Simulation summary

Formula; Symmetry; Theory; Result
NiAuS2; R-3m; r2SCAN; "conventional cell volume (hexagonal axes, 12 atoms) 211.2 Å³; volume per atom 17.60 Å³"
magnesite (magnesium carbonate); -; r2SCAN+U; conventional cell volume (hexagonal axes, Z = 6) 278.4 Å³